Simulation summary

3R-WS₂, W vacancy (V_W), in the growth that favours it most; r2SCAN+rVV10 with HSE06 band edges (remark: further charges may be stable); defect formation energy at mid-gap: 3.51 eV
C₈H₇BrO in Cc; r2SCAN+rVV10; elastic constant C44: 3.7 GPa; elastic constant C55: 5.2 GPa; elastic constant C66: 2.2 GPa; elastic constant C15: -4.1 GPa; elastic constant C25: -1.3 GPa; elastic constant C35: 1.2 GPa
C₁₃H₉ClN₂O₂S in P1̄; r2SCAN+rVV10; number of 2p electrons per carbon atom in filled states: 2.8; occupied C 2p band center relative to the valence band maximum: -4.93 eV; number of 1s electrons per hydrogen atom in filled states: 0.7; occupied H 1s band center relative to the valence band maximum: -6.01 eV; number of 2p electrons per oxygen atom in filled states: 4.8; occupied O 2p band center relative to the valence band maximum: -3.85 eV
C48H26N20 in P-1, at 3 GPa; HISS (remark: doubtful: the gap is so narrow that the bands may be crossed or inverted); computed min. direct gap: 0.228 eV
MgCu4Sn in F-43m, +1% biaxial strain in the (001) plane; PET-OMAD-S (machine-learned potential); lowest ω_opt(Γ) (< 0 if imaginary): 65.67 cm⁻¹
tetragonal Cu₂S, conduction electrons; HSE06 + SOC; thermopower S with 1e+18 carriers/cm³ at 300 K: -332 μV/K; thermopower S with 1e+19 carriers/cm³ at 300 K: -153 μV/K; thermopower S with 1e+20 carriers/cm³ at 300 K: -63 μV/K
AlB3As4 in R3m, on the lattice of AlB3P4; r²SCAN; lowest ω_opt(Γ) (< 0 if imaginary): 54.11 cm⁻¹
Ge2VO6 in C2/c; r2SCAN+U shifted to the HSE06 gap; refractive index (589 nm, 18° from c): 1.93; nb(589 nm): 1.96; refractive index n at 38° from [100] (λ = 589 nm): 2.03